First-principles data

With r²SCAN, we obtain for RbCr3S5 (C2/m) (at 300 K) a median phonon group velocity (heat-carrying modes, minimum-κ direction) of 1.8 km s⁻¹ and a median phonon scattering time for heat-carrying modes in the direction of poorest heat conduction of 29 ps.
With r2SCAN+rVV10, we obtain for CsScGeS3 (P21/m) (at 300 K) a median group velocity of heat-carrying phonons along the direction of highest thermal conductivity of 1.6 km s⁻¹ and a median lifetime of the phonons responsible for heat conduction along the easiest heat-flow direction of 5.0 ps.
With r2SCAN+U+rVV10, we obtain for NiS2O6F2 (P-3) (at 300 K) a median group velocity of heat-carrying phonons along the direction of highest thermal conductivity of 2.2 km s⁻¹ and a median lifetime of the phonons responsible for heat conduction along the easiest heat-flow direction of 4.7 ps.
Calculations on Na2TiO3 (C2/c) (at 300 K) with r²SCAN yield a median phonon group velocity (heat-carrying modes, minimum-κ direction) of 2.5 km s⁻¹ and a median phonon scattering time for heat-carrying modes in the direction of poorest heat conduction of 6.7 ps.
With r²SCAN, we obtain for Ta2Ni3S8 (Pbam) (at 300 K) a median phonon group velocity (heat-carrying modes, minimum-κ direction) of 1.7 km s⁻¹ and a median phonon scattering time for heat-carrying modes in the direction of poorest heat conduction of 88 ps.
Calculations on BiSiSe3 (R-3) (at 300 K) with r2SCAN+rVV10 yield a median phonon group velocity (heat-carrying modes, minimum-κ direction) of 1.1 km s⁻¹ and a median phonon scattering time for heat-carrying modes in the direction of poorest heat conduction of 62 ps.
With r²SCAN, we obtain for MgSiTeO6 (P-31c) (at 300 K) a median phonon group velocity (heat-carrying modes, minimum-κ direction) of 2.6 km s⁻¹ and a median phonon scattering time for heat-carrying modes in the direction of poorest heat conduction of 18 ps.
Calculations on Ge2Se3 (R-3m) (at 300 K) with r2SCAN+rVV10 yield a median group velocity of heat-carrying phonons along the direction of highest thermal conductivity of 1.7 km s⁻¹ and a median lifetime of the phonons responsible for heat conduction along the easiest heat-flow direction of 4.2 ps.
Calculations on CaSc2Se4 (P2/m) (at 600 K) with r2SCAN+rVV10 yield a median phonon group velocity (heat-carrying modes, minimum-κ direction) of 1.4 km s⁻¹ and a median phonon scattering time for heat-carrying modes in the direction of poorest heat conduction of 6.3 ps.
Calculations on AgTeO4 (P21/c) (at 300 K) with r²SCAN yield a median phonon group velocity (heat-carrying modes, minimum-κ direction) of 1.7 km s⁻¹ and a median phonon scattering time for heat-carrying modes in the direction of poorest heat conduction of 20 ps.
With r2SCAN+rVV10, we obtain for KCeSe4 (P4/nbm) (at 300 K) a median group velocity of heat-carrying phonons along the direction of highest thermal conductivity of 1.6 km s⁻¹ and a median lifetime of the phonons responsible for heat conduction along the easiest heat-flow direction of 7.7 ps.
With r2SCAN+U, we obtain for Sr3CoScO6 (R-3c) (at 300 K) a median phonon group velocity (heat-carrying modes, minimum-κ direction) of 2.7 km s⁻¹ and a median phonon scattering time for heat-carrying modes in the direction of poorest heat conduction of 9.8 ps.